Formula, Method, Remark, E [GPa], Average coordination number Z, Mean bond length [angstrom], Formation energy E_f [eV atom⁻¹], P [GPa]
amorphous Si58B13C14H15 (1.953 g/cc), r2SCAN+rVV10, a learned potential made the glass, 86.2, 3.89, 2.163, 0.302, -3.4